Calculated properties

Compound; Space group; Method; Result
Hf3MoAl8; R3m; r2SCAN; "electric field gradient (EFG) Vzz at molybdenum nuclei -0.76 ×10²¹ V/m²; (Vxx − Vyy)/Vzz at the Mo site 0.00; absolute value of the nuclear quadrupole coupling constant of molybdenum 0.404 MHz; highest NQR transition frequency for Mo 0.121 MHz"
LiCaBrCl2; P21/m; r2SCAN+rVV10; "electric field gradient (EFG) Vzz at lithium nuclei -0.084 ×10²¹ V/m²; (Vxx − Vyy)/Vzz at the Li site 0.27; absolute value of the nuclear quadrupole coupling constant of lithium 0.081 MHz; highest NQR transition frequency for Li 0.041 MHz; electric field gradient (EFG) Vzz at calcium nuclei 0.16 ×10²¹ V/m²; (Vxx − Vyy)/Vzz at the Ca site 0.30"
TaMo4Se10; P1; r2SCAN+rVV10; "electric field gradient (EFG) Vzz at tantalum nuclei -17.5 ×10²¹ V/m²; (Vxx − Vyy)/Vzz at the Ta site 0.06; absolute value of the nuclear quadrupole coupling constant of tantalum 1341 MHz; highest NQR transition frequency for Ta 287 MHz"
C5H4NBr3; C2/m; r2SCAN+rVV10; "electric field gradient (EFG) Vzz at nitrogen nuclei 2.13 ×10²¹ V/m²; (Vxx − Vyy)/Vzz at the N site 0.27; absolute value of the nuclear quadrupole coupling constant of nitrogen 1.05 MHz; highest NQR transition frequency for N 0.860 MHz"
HfNbCu2Sn4; P4mm; r2SCAN; "electric field gradient (EFG) Vzz at hafnium nuclei -6.21 ×10²¹ V/m²; (Vxx − Vyy)/Vzz at the Hf site 0.00; absolute value of the nuclear quadrupole coupling constant of hafnium 506 MHz; highest NQR transition frequency for Hf 108 MHz; electric field gradient (EFG) Vzz at niobium nuclei -5.40 ×10²¹ V/m²; (Vxx − Vyy)/Vzz at the Nb site 0.00"
Cs2CaZnBi2; Ibam; r2SCAN+rVV10; "electric field gradient (EFG) Vzz at bismuth nuclei -38.9 ×10²¹ V/m²; (Vxx − Vyy)/Vzz at the Bi site 0.33; absolute value of the nuclear quadrupole coupling constant of bismuth 397 MHz; highest NQR transition frequency for Bi 65.5 MHz"
Ba2Zn2Ga; C2/m; r2SCAN; "electric field gradient (EFG) Vzz at gallium nuclei -2.59 ×10²¹ V/m²; (Vxx − Vyy)/Vzz at the Ga site 0.57; absolute value of the nuclear quadrupole coupling constant of gallium 10.7 MHz; highest NQR transition frequency for Ga 5.63 MHz"
TaRhPt2; Amm2; r2SCAN; "electric field gradient (EFG) Vzz at rhodium nuclei 3.95 ×10²¹ V/m²; (Vxx − Vyy)/Vzz at the Rh site 0.20"
YNiRuB2; I-4m2; r2SCAN; "electric field gradient (EFG) Vzz at ruthenium nuclei 6.72 ×10²¹ V/m²; (Vxx − Vyy)/Vzz at the Ru site 0.00; absolute value of the nuclear quadrupole coupling constant of ruthenium 74.7 MHz; highest NQR transition frequency for Ru 22.4 MHz; electric field gradient (EFG) Vzz at boron nuclei 0.97 ×10²¹ V/m²; (Vxx − Vyy)/Vzz at the B site 0.72"
Pb6O(BO3)3F; Pbcm; r2SCAN; "electric field gradient (EFG) Vzz at fluorine nuclei -3.83 ×10²¹ V/m²; (Vxx − Vyy)/Vzz at the F site 0.25"
Pd8InP2; C2/m; r2SCAN; "electric field gradient (EFG) Vzz at indium nuclei 3.56 ×10²¹ V/m²; (Vxx − Vyy)/Vzz at the In site 0.79; absolute value of the nuclear quadrupole coupling constant of indium 66.4 MHz; highest NQR transition frequency for In 10.5 MHz; electric field gradient (EFG) Vzz at phosphorus nuclei -1.81 ×10²¹ V/m²; (Vxx − Vyy)/Vzz at the P site 0.46"
BaNi4Sb2; R-3m; r2SCAN; "electric field gradient (EFG) Vzz at barium nuclei -7.17 ×10²¹ V/m²; (Vxx − Vyy)/Vzz at the Ba site 0.00; absolute value of the nuclear quadrupole coupling constant of barium 40.9 MHz; highest NQR transition frequency for Ba 20.5 MHz; electric field gradient (EFG) Vzz at antimony nuclei -9.58 ×10²¹ V/m²; (Vxx − Vyy)/Vzz at the Sb site 0.00"
Mo2Co; I4/mcm; r2SCAN; "electric field gradient (EFG) Vzz at molybdenum nuclei -2.66 ×10²¹ V/m²; (Vxx − Vyy)/Vzz at the Mo site 0.84; absolute value of the nuclear quadrupole coupling constant of molybdenum 1.41 MHz; highest NQR transition frequency for Mo 0.384 MHz; electric field gradient (EFG) Vzz at cobalt nuclei 1.02 ×10²¹ V/m²; (Vxx − Vyy)/Vzz at the Co site 0.00"
Y2MgRh4As3; P-4m2; r2SCAN; "electric field gradient (EFG) Vzz at yttrium nuclei 4.02 ×10²¹ V/m²; (Vxx − Vyy)/Vzz at the Y site 0.59; electric field gradient (EFG) Vzz at magnesium nuclei -1.07 ×10²¹ V/m²; (Vxx − Vyy)/Vzz at the Mg site 0.00; absolute value of the nuclear quadrupole coupling constant of magnesium 5.16 MHz; highest NQR transition frequency for Mg 1.55 MHz"
Sc8Ag2Al; C2/m; r2SCAN; "electric field gradient (EFG) Vzz at silver nuclei 1.50 ×10²¹ V/m²; (Vxx − Vyy)/Vzz at the Ag site 0.22; electric field gradient (EFG) Vzz at aluminum nuclei -0.89 ×10²¹ V/m²; (Vxx − Vyy)/Vzz at the Al site 0.14; absolute value of the nuclear quadrupole coupling constant of aluminum 3.16 MHz; highest NQR transition frequency for Al 0.945 MHz"
Sr2RhCuAl4; Amm2; r2SCAN; "electric field gradient (EFG) Vzz at rhodium nuclei 7.25 ×10²¹ V/m²; (Vxx − Vyy)/Vzz at the Rh site 0.32; electric field gradient (EFG) Vzz at copper nuclei -2.36 ×10²¹ V/m²; (Vxx − Vyy)/Vzz at the Cu site 0.85; absolute value of the nuclear quadrupole coupling constant of copper 12.6 MHz; highest NQR transition frequency for Cu 7.01 MHz"